First-principles data

| crystal | space group | functional | result |
|---|---|---|---|
| Pd<sub>3</sub>MgLi<sub>2</sub> | P-3m1 | r²SCAN | conventional cell volume 88.08 Å³; number of atoms in the cell 6 |
| ScLaSb | I4/mmm | PET-OMAD-S (machine-learned potential) | cell volume V (Z = 4) 333.0 Å³ |
| AlFr<sub>2</sub>Te<sub>3</sub>O<sub>12</sub> | R-3m | r²SCAN | volume of the unit cell (hexagonal axes) 778.1 Å³; number of formula units Z 3 |
| AuPtPdZr | I-4m2 | r²SCAN | volume of the conventional unit cell 134.4 Å³; number of atoms in the cell 8 |
| Cd<sub>2</sub>HgO<sub>3</sub> | C2/m | r²SCAN | volume of the conventional unit cell 511.9 Å³; number of atoms in the cell 36 |
| CrCo<sub>3</sub>O<sub>8</sub> | C2/m | r2SCAN+U+rVV10 | volume of the conventional unit cell (24 atoms) 241.9 Å³; volume per atom 10.08 Å³ |
| Zn<sub>2</sub>Mg<sub>4</sub>S<sub>3</sub>Te<sub>3</sub> | P3m1 | r2SCANh | unit cell volume (12 atoms) 314.9 Å³; volume per atom 26.25 Å³ |
| B2 CuPd | - | HSE06 | unit-cell volume 27.04 Å³; number of atoms in the cell 2 |
| PdRuP | F-43m | HSE06 | conventional cell volume (Z = 4) 168.6 Å³ |
| LuLiO<sub>2</sub> | I4<sub>1</sub>/amd | r²SCAN | conventional cell volume (Z = 4) 190.1 Å³; volume per atom 11.88 Å³ |
| Li2Y3CuGe3 | R3m | r²SCAN | unit cell volume (hexagonal axes) 539.2 Å³; number of atoms in the cell 27; volume per atom 19.97 Å³ |
| VBaF<sub>7</sub> | P2<sub>1</sub>/m | r²SCAN | conventional cell volume (Z = 2) 245.0 Å³ |
| Hg<sub>2</sub>YKF<sub>8</sub> | Pmmm | r²SCAN | volume of the unit cell 177.2 Å³; number of atoms in the cell 12 |
| MnLu<sub>6</sub>Ge<sub>2</sub> | P-62m | r²SCAN | unit cell volume (9 atoms) 213.5 Å³ |
| Hg<sub>3</sub>Cd<sub>2</sub>STe<sub>4</sub> | Cm | r2SCAN+D3(BJ)-ATM | unit cell volume 656.2 Å³; number of atoms in the cell 20 |
| In4As2PSb | P-42m | GFN1-xTB (tight binding) | unit-cell volume (8 atoms) 233.3 Å³ |
| Cu3Au-type Ir<sub>3</sub>V | - | HSE06 | cell volume 54.45 Å³; number of atoms in the cell 4; volume per atom 13.61 Å³ |
| PtNiW | C2/c | r²SCAN | cell volume (12 atoms) 165.0 Å³ |
| Mg<sub>4</sub>GeSiO<sub>8</sub> | I-4 | rigid-ion Morse (force field) | volume of the unit cell (28 atoms) 336.2 Å³ |
| GaCoRhTi | F-43m | PBEsol | conventional cell volume 207.8 Å³; number of atoms in the cell 16 |
| Sc<sub>3</sub>As<sub>2</sub>S | Immm | PBEsol | unit-cell volume (Z = 2) 226.9 Å³; volume per atom 18.91 Å³ |
| MoRuSn<sub>3</sub>O<sub>4</sub> | R3m | PBE | volume of the unit cell (hexagonal axes, 27 atoms) 471.4 Å³ |
| Mg2PtGaO6 | R3 | SevenNet-l3i5 (machine-learned potential) | volume of the unit cell (hexagonal axes) 319.2 Å³; number of atoms in the cell 30; volume per atom 10.64 Å³ |
| Ti2O2N | C2/m | r²SCAN | conventional cell volume (20 atoms) 212.0 Å³; volume per atom 10.60 Å³ |